First-principles data

1. LiSr2CuO4 in P4/mmm: HSE06 hybrid DFT cell volume 105.2 Å³, number of formula units Z 1, volume per atom 13.15 Å³
2. BaBi<sub>2</sub>O<sub>6</sub> in P-31m, #162: DFT (PBEsol) volume of the unit cell (9 atoms) 156.0 Å³
3. Rb<sub>2</sub>TeO<sub>2</sub>F<sub>4</sub> in I4/mmm, #139: r2SCAN+rVV10 cell volume V 321.8 Å³, number of atoms in the cell 18, volume per atom 17.88 Å³
4. VZnSn<sub>4</sub> in P4/mcc, #124: r2SCAN meta-GGA volume of the conventional unit cell (Z = 2) 261.8 Å³, volume per atom 21.82 Å³
5. SrHfSe<sub>3</sub> in I4/mcm, #140: DFT-LDA volume of the unit cell 505.2 Å³, number of atoms in the cell 20
6. CaZn5O6 in P31m: DFT (PBE) cell volume (Z = 1) 158.1 Å³
7. TlTaCl<sub>6</sub> in P-1, #2: r2SCAN+rVV10 unit cell volume (Z = 3) 650.6 Å³, volume per atom 27.11 Å³
8. Ag<sub>2</sub>InAlTe<sub>2</sub>Se<sub>2</sub> in P1, #1: MACE-MPA-0 (machine-learned potential) conventional cell volume 241.3 Å³, number of atoms in the cell 8